Computed values

trigonal Gd₂Cs₂SeS₃ in P3m1; r2SCAN+rVV10; band centre from the valence band top (filled shells, Se 4p): -1.20 eV; electrons per atom (filled shells, S 3p): 4.9; band centre from the valence band top (filled shells, S 3p): -1.61 eV
Tl2Ni3PtSe6 in P-3m1; r²SCAN; band centre from the valence band top (filled shells, Pt 5d): -3.79 eV; electrons per atom (filled shells, Se 4p): 4.4; band centre from the valence band top (filled shells, Se 4p): -3.37 eV
orthorhombic Ba₃PbTe₄ (barium lead telluride) in Pmmm; r2SCAN+rVV10; band centre from the valence band top (filled shells, Te 5s): -9.44 eV; electrons per atom (filled shells, Te 5p): 5.2; band centre from the valence band top (filled shells, Te 5p): -0.98 eV
rhombohedral Rb₆SnBr₈ (rubidium tin bromide) in R3̄; r2SCAN+rVV10; band centre from the valence band top (filled shells, Br 4p): -1.59 eV
Na2ZrTe2Se in C2/m; r2SCAN+rVV10; band centre from the valence band top (filled shells, Se 4p): -2.67 eV
BaGeS3 in P21/c; r2SCAN+rVV10; band centre from the valence band top (filled shells, S 3p): -1.75 eV
Li2ThTe3 in C2/m; r2SCAN+rVV10; band centre from the valence band top (filled shells, Te 5p): -1.56 eV
RbAgAl2Cl8 in P-3; r2SCAN+rVV10; band centre from the valence band top (filled shells, Cl 3p): -2.47 eV
orthorhombic LaAuSe₂ (lanthanum gold selenide) in Pbcm; r2SCAN+rVV10; band centre from the valence band top (filled shells, Se 4p): -2.57 eV
orthorhombic AgYCaTeSe₂ in Cmcm; r2SCAN+rVV10; band centre from the valence band top (filled shells, Te 5p): -2.49 eV; electrons per atom (filled shells, Se 4p): 4.9; band centre from the valence band top (filled shells, Se 4p): -2.76 eV
monoclinic Na₂Rh₂US₆ (sodium rhodium uranium sulfide) in C2/m; r²SCAN; band centre from the valence band top (filled shells, S 3p): -3.58 eV
orthorhombic CuBaSi₂As₃ in Pnma; r²SCAN; band centre from the valence band top (filled shells, As 4s): -10.48 eV; electrons per atom (filled shells, As 4p): 4.0; band centre from the valence band top (filled shells, As 4p): -2.74 eV
monoclinic TlMgAuSe₂ (thallium magnesium gold selenide) in P2/c; r2SCAN+rVV10; band centre from the valence band top (filled shells, Se 4p): -2.28 eV
orthorhombic KBaNbS₄ (potassium barium niobium sulfide) in Pnma; r2SCAN+rVV10; band centre from the valence band top (filled shells, S 3p): -1.80 eV
monoclinic PaNa₃I₆Br₂ in C2/m; r2SCAN+rVV10; band centre from the valence band top (filled shells, Br 4p): -0.64 eV
monoclinic CrCsP₂SeS₆ in C2; r2SCAN+rVV10; band centre from the valence band top (filled shells, Se 4p): -2.62 eV; electrons per atom (filled shells, S 3p): 4.6; band centre from the valence band top (filled shells, S 3p): -2.47 eV